Simulation summary

We ran DFT (PBEsol) on monoclinic aluminum oxide (Al₂O₃) (space group C2/c) and found that its conventional cell volume (Z = 4) is 233.7 Å³.